DFT results

Calculations on SrCuAgGe2 (space group I-4m2) with r2SCAN yield an ε<sub>1</sub> at 633 nm of 2.6 and an ε<sub>2</sub> at 633 nm of 7.5.
With r2SCAN, we obtain for rhombohedral Zr<sub>3</sub>Ru<sub>4</sub>Zn (space group #166) an ε<sub>1</sub> at 633 nm of 13 and an ε<sub>2</sub> at 633 nm of 19.
With r2SCAN, we obtain for hexagonal Ca<sub>5</sub>Ni<sub>9</sub>P<sub>7</sub> (space group #174) an ε<sub>1</sub> at 633 nm of 3.0 and an ε<sub>2</sub> at 633 nm of 13.
Calculations on Cu3Au-type PdCu<sub>3</sub> with r2SCAN yield an ε<sub>1</sub> at 633 nm of -11 and an ε<sub>2</sub> at 633 nm of 17.
With r2SCAN, we obtain for tetragonal LaRh<sub>2</sub>B<sub>2</sub>C (space group #139) an ε<sub>1</sub> at 633 nm of 5.4 and an ε<sub>2</sub> at 633 nm of 18.
With r2SCAN, we obtain for Y2ZnIn3 (space group Fmmm) an ε<sub>1</sub> at 633 nm of 4.7 and an ε<sub>2</sub> at 633 nm of 23.
Calculations on hexagonal BaZnPb (space group #194) with r2SCAN yield an ε<sub>1</sub> at 633 nm of -3.5 and an ε<sub>2</sub> at 633 nm of 13.
Calculations on CeAg3Br2Cl6 (space group C2/m) with r2SCAN+rVV10 yield an ε<sub>1</sub> at 633 nm of 2.8 and an ε<sub>2</sub> at 633 nm of 1.9.
Calculations on rhombohedral Ag<sub>3</sub>TeSe (space group #155) with r2SCAN yield an ε<sub>1</sub> at 633 nm of 3.7 and an ε<sub>2</sub> at 633 nm of 3.6.
With r2SCAN, we obtain for tetragonal Sm<sub>2</sub>NiGa<sub>9</sub>Ge<sub>2</sub> (space group #129) an ε<sub>1</sub> at 633 nm of -4.6 and an ε<sub>2</sub> at 633 nm of 33.
Calculations on tetragonal Fe<sub>6</sub>AlSi (space group #123) with r2SCAN yield an ε<sub>2</sub> at 633 nm of 19.
With r2SCAN, we obtain for tetragonal NiCu<sub>2</sub>Au (space group #139) an ε<sub>1</sub> at 633 nm of -10 and an ε<sub>2</sub> at 633 nm of 22.
With r2SCAN, we obtain for Ca8Rh3Ag2 (space group Cmmm) an ε<sub>1</sub> at 633 nm of -8.5 and an ε<sub>2</sub> at 633 nm of 12.
With r2SCAN, we obtain for tetragonal Ba<sub>2</sub>Ni<sub>4</sub>Ga<sub>3</sub>Sn (space group #115) an ε<sub>1</sub> at 633 nm of -7.3 and an ε<sub>2</sub> at 633 nm of 14.
Calculations on hexagonal Zr<sub>3</sub>Ta<sub>3</sub>FeGa<sub>2</sub> (space group #189) with r2SCAN yield an ε<sub>1</sub> at 633 nm of -1.8 and an ε<sub>2</sub> at 633 nm of 18.
With r2SCAN, we obtain for orthorhombic FeCoNi<sub>2</sub> (space group #65) an ε<sub>1</sub> at 633 nm of -8.9 and an ε<sub>2</sub> at 633 nm of 27.
With r2SCAN, we obtain for La2IrPd (space group Amm2) an ε<sub>1</sub> at 633 nm of 4.2 and an ε<sub>2</sub> at 633 nm of 24.
Calculations on monoclinic Mg<sub>8</sub>CuAu<sub>2</sub> (space group #12) with r2SCAN yield an ε<sub>1</sub> at 633 nm of -25 and an ε<sub>2</sub> at 633 nm of 18.
With r2SCAN, we obtain for tetragonal CaPd<sub>5</sub>P (space group #123) an ε<sub>1</sub> at 633 nm of 1.4 and an ε<sub>2</sub> at 633 nm of 23.
Calculations on NbNi6Ge (space group P-6m2) with r2SCAN yield an ε<sub>1</sub> at 633 nm of 1.6 and an ε<sub>2</sub> at 633 nm of 40.
Calculations on orthorhombic TaFeRhPt (space group #47) with r2SCAN yield an ε<sub>1</sub> at 633 nm of 21 and an ε<sub>2</sub> at 633 nm of 40.
With r2SCAN, we obtain for hexagonal Ti<sub>4</sub>AlC<sub>2</sub>Sb (space group #187) an ε<sub>1</sub> at 633 nm of -1.8 and an ε<sub>2</sub> at 633 nm of 16.
Calculations on monoclinic CuAuTeSe<sub>3</sub> (space group #11) with r2SCAN yield an ε<sub>1</sub> at 633 nm of 7.6 and an ε<sub>2</sub> at 633 nm of 15.
With r2SCAN, we obtain for tetragonal Ti<sub>4</sub>NbPt<sub>5</sub> (space group #123) an ε<sub>1</sub> at 633 nm of -7.4 and an ε<sub>2</sub> at 633 nm of 26.
With r2SCAN, we obtain for tetragonal Ca<sub>2</sub>HfPt<sub>7</sub>P<sub>3</sub> (space group #119) an ε<sub>1</sub> at 633 nm of 1.3 and an ε<sub>2</sub> at 633 nm of 19.
With r2SCAN, we obtain for PdInGa4 (space group I4/mcm) an ε<sub>1</sub> at 633 nm of -18 and an ε<sub>2</sub> at 633 nm of 33.
Calculations on Cr2B (space group Pnma) with r2SCAN yield an ε<sub>1</sub> at 633 nm of 6.4 and an ε<sub>2</sub> at 633 nm of 25.
With r2SCAN+rVV10, we obtain for Y8AuTe4Se3 (space group R-3m) an ε<sub>1</sub> at 633 nm of 0.14 and an ε<sub>2</sub> at 633 nm of 7.1.
With r2SCAN, we obtain for YZrRh (space group Pnma) an ε<sub>1</sub> at 633 nm of 2.9 and an ε<sub>2</sub> at 633 nm of 17.
With r2SCAN, we obtain for cubic Y<sub>3</sub>Mg<sub>3</sub>N (space group #227) an ε<sub>1</sub> at 633 nm of -5.2 and an ε<sub>2</sub> at 633 nm of 12.
With r2SCAN, we obtain for tetragonal PdAgAu<sub>6</sub> (space group #123) an ε<sub>1</sub> at 633 nm of -8.6 and an ε<sub>2</sub> at 633 nm of 9.5.
With r2SCAN, we obtain for orthorhombic HfTaMo<sub>14</sub> (space group #65) an ε<sub>1</sub> at 633 nm of -1.4 and an ε<sub>2</sub> at 633 nm of 29.